Crystal	Symmetry	System	Theory	Remark	Result
SrSnV2O8	C2/c	holes	r2SCAN+SOC	-	S at carrier concentration 1e+18 cm⁻³ and T = 600 K 780 μV K⁻¹; S at carrier concentration 1e+19 cm⁻³ and T = 600 K 582 μV K⁻¹; S at carrier concentration 1e+20 cm⁻³ and T = 600 K 384 μV K⁻¹; S at carrier concentration 1e+21 cm⁻³ and T = 600 K 191 μV K⁻¹
RbC4N5	P21/c	-	r2SCAN meta-GGA	-	average partial charge on rubidium by Bader partitioning 0.91 e; average partial charge on carbon by Bader partitioning 0.79 e; average partial charge on nitrogen by Bader partitioning -0.81 e
Mg2Pd3Pt4	C2/m	-	r2SCAN meta-GGA	-	plasma energy 3.36 eV; v_F,rms 3.04 ×10⁵ m/s; ρ_0 × λ 15.7 ×10⁻¹⁶ Ω m²; lowest plasma frequency ω_p 2.98 eV; maximum Drude plasma frequency 3.98 eV; ρ × λ (best axis) 12.0 ×10⁻¹⁶ Ω m²
NbTe4I	P21/c	-	r2SCAN+rVV10	-	I 5p-band center vs. VBM (occupied states) -1.57 eV
CeNi4Si (110)	Cmmm	-	RPBE	-	adsorption energy of intact N2 (RPBE) -1.00 eV
Au3Ga	Pm-3m	-	r2SCAN meta-GGA	-	lattice parameter a 4.092 Å; crystallographic density D_x 16.01 g/cc; mean nearest-neighbour (NN) spacing 2.893 Å; mean Au–neighbor distance (12 nearest neighbors) 2.893 Å
Cu3AsTe4	P-43m	-	r2SCAN+rVV10	-	theoretical band gap 0.0 eV
BaCo2(PO4)2	R-3	-	r2SCAN+U	-	elastic stiffness C11 201 GPa; elastic stiffness C12 76.0 GPa; elastic stiffness C13 44.4 GPa; elastic stiffness C33 75.8 GPa; elastic stiffness C44 43.5 GPa; elastic stiffness C14 -7.4 GPa
HfMoGe	Pnma	-	vdW-DF-cx	-	volume per atom 17 Å^3/atom
Mn2VO3(PO4)	Cm	evaluated at temperature T = 300 K	r2SCAN+U	-	phonon thermal conductivity (κ_ph) 2.7 W m-1 K-1; phonon thermal conductivity of the isotopically pure crystal 2.7 W m-1 K-1; phonon thermal conductivity for a grain size of 100 nm 2.2 W m-1 K-1; lattice thermal diffusivity 1.1 mm²/s; volumetric heat capacity at constant volume 2.45 MJ/(m³ K); anharmonic phonon linewidth as a percentage of phonon frequency (weighted by heat capacity) 3.9
ZrRuGa5	P4/mmm	-	r2SCAN meta-GGA	-	elastic stiffness C11 207 GPa; elastic stiffness C12 48.7 GPa; elastic stiffness C13 92.9 GPa; elastic stiffness C33 202 GPa; elastic stiffness C44 60.1 GPa; elastic stiffness C66 36.6 GPa
TbRh2Ge2	I4/mmm	-	r2SCAN meta-GGA	-	width of the hyperbolic frequency range 0.00 eV; average imaginary part of the interband relative permittivity (800–2500 nm) 31
beta′-CuZn	-	-	phonons alone in r2SCAN, at 300 K	-	electron MFP at 300 K from r²SCAN 18.7 nm
Cs6Au3HBr2	C2/m	-	r2SCAN+rVV10	-	ΔE_f -0.8 eV/atom
CaPdAgZn	R3m	-	r2SCAN meta-GGA	-	ε″ (interband, 0.5 eV) 119; ε″ (interband, 0.75 eV) 26; ε″ (interband, 1 eV) 10; ε″ (interband, 1.25 eV) 5.4; ε″ (interband, 1.5 eV) 3.5; ε″ (interband, 2 eV) 3.6
In3AlAs4	P-43m	-	r2SCAN+rVV10	-	mean force-constant self-term for In 136 N/m; mean force-constant self-term for Al 144 N/m; mean force-constant self-term for As 158 N/m
BiSbTe3	P21/m	-	r2SCAN+SOC	The undoped crystal's own electrons and holes change the coefficient by 10 μV/K or more up to 10¹⁸ per cm³ at 300 K, up to 10²⁰ at 600 K and up to 10²⁰ at 900 K, and the second set's often at heavier doping and lower temperature too. Those values, of which some even have their sign reversed, hang on the gap, and on giving electrons and holes the same relaxation time. r2SCAN usually makes a gap too narrow. HSE06 gives these bands a gap of 0.33 eV	smallest principal value of intrinsic σ/τ at 300 K 0.034 ×10¹⁸ per Ω m s; smallest principal value of intrinsic σ/τ at 600 K 0.84 ×10¹⁸ per Ω m s; smallest principal value of intrinsic σ/τ at 900 K 2.6 ×10¹⁸ per Ω m s
Ba3Fe2O5Te	P4/mmm	-	r2SCAN meta-GGA	-	vibrational free energy F_vib at T = 50 K 43 meV atom⁻¹; vibrational free energy F_vib at T = 100 K 40 meV atom⁻¹; vibrational free energy F_vib at T = 200 K 24 meV atom⁻¹; vibrational free energy F_vib at T = 298 K -1 meV atom⁻¹; vibrational free energy F_vib at T = 600 K -119 meV atom⁻¹; vibrational free energy F_vib at T = 1000 K -334 meV atom⁻¹
NiAs-type ScTe	P63/mmc	-	DFT (PBEsol)	without LO-TO splitting	highest Γ-point phonon frequency 228 cm-1
NbTeSe	P21/m	-	r2SCAN+D4	-	volume per atom 25 Å^3/atom
ZrPt5As	P4/mmm	Sn_As center, 1 of 4 replaced	DFT-LDA	-	density of states within about 0.4 eV of the Fermi energy 0.399 states/eV per atom
Ag2In2TeS3	C2	-	r2SCAN+rVV10 and r2SCAN	-	elastic stiffness C44 17.8 GPa; elastic stiffness C55 12.3 GPa; elastic stiffness C66 20.5 GPa; elastic stiffness C15 -6.9 GPa; elastic stiffness C25 0.2 GPa; elastic stiffness C35 4.7 GPa
Cs4NpS4	I-42m	-	r2SCAN+rVV10	-	theoretical minimum direct band gap 1.48 eV; theoretical band gap including spin-orbit coupling 1.36 eV
BaSr2CaNi	P4/mmm	-	r2SCAN meta-GGA	-	ratio of absorption cross-section to particle volume for a small sphere suspended in water at wavelengths of 400 to 700 nm 39 μm²/μm³; ratio of absorption cross-section to particle volume for a small sphere suspended in water at wavelengths of 700 to 1350 nm 8.9 μm²/μm³
Ba3ThSe5S2	Imm2	F_S center	r2SCAN+rVV10 with HSE06 band edges	-	zero-phonon transition energy for electron capture by the q = 0 defect 1.72 eV; d_FC (electron capture, initial charge state 0) 0.70 eV; average phonon energy for electron capture in charge state 0 21 meV; Huang–Rhys factor (lower bound) for electron capture in the 0 charge state 33.4; classical barrier for nonradiative electron capture in the 0 charge state 0.36 eV; photoluminescence peak energy for radiative recombination of a conduction-band electron with the defect in charge state 0 1.01 eV
CuNbO3	P21/c	p-type conduction	r2SCAN+SOC	The undoped crystal's own electrons and holes change the coefficient by 10 μV/K or more up to 10¹⁸ per cm³ at 600 K and up to 10²⁰ at 900 K, and the second set's often at heavier doping and lower temperature too. Those values, of which some even have their sign reversed, hang on the gap, and on giving electrons and holes the same relaxation time. r2SCAN usually makes a gap too narrow. HSE06 gives these bands a gap of 1.80 eV	S at carrier concentration 1e+18 cm⁻³ and T = 900 K -410 μV K⁻¹; S at carrier concentration 1e+19 cm⁻³ and T = 900 K -126 μV K⁻¹; S at carrier concentration 1e+20 cm⁻³ and T = 900 K 412 μV K⁻¹; S at carrier concentration 1e+21 cm⁻³ and T = 900 K 242 μV K⁻¹
Ca4MgZn2	R-3m	-	r2SCAN meta-GGA	-	ħω_p (intraband, unscreened) 2.94 eV; smallest eigenvalue of the unscreened plasma frequency tensor 2.80 eV; energy of the lowest plasmon mode 10.32 eV; −Re(ε)/Im(ε) at a wavelength of 633 nm 0.94; solar absorptance of an opaque sample 33 %; luminous transmittance T_lum for a 10 nm thin film 49 %
SrCaAl2	Cmcm	-	r2SCAN meta-GGA	-	ratio of absorption cross-section to particle volume for a small sphere suspended in water at wavelengths of 400 to 700 nm 31 μm²/μm³; ratio of absorption cross-section to particle volume for a small sphere suspended in water at wavelengths of 700 to 1350 nm 6.6 μm²/μm³
Fr2Rb2CuO2	C2/m	-	r2SCAN+rVV10	-	λ at the reflectance dip 600 nm; reflectance R(λ_dip) 5 %
Nb6NiGe	Pm-3	-	a learned potential, on a structure that the potential relaxed and DFT didn't	-	V_MLIP (MLIP-relaxed geometry, not DFT-relaxed) 16.47 Å^3/atom; energy of formation ΔE_f from a machine-learned interatomic potential at the geometry optimized with that potential rather than DFT -0.155 eV/atom; MLIP energy above competing phases (MLIP-relaxed structure, no DFT relaxation) 93 meV atom⁻¹
MgTiNiIr	F-43m	-	r2SCAN meta-GGA	-	ε″ (interband, 0.5 eV) 53; ε″ (interband, 0.75 eV) 38; ε″ (interband, 1 eV) 36; ε″ (interband, 1.25 eV) 23; ε″ (interband, 1.5 eV) 19; ε″ (interband, 2 eV) 17
Ca5SnTe6	C2/m	-	r2SCAN+rVV10 and r2SCAN	-	valence-band Fröhlich constant 2.18; hole polaron stabilization energy 49 meV; hole polaron effective mass 1.8 m_e; mean energy of the longitudinal polar phonons 22 meV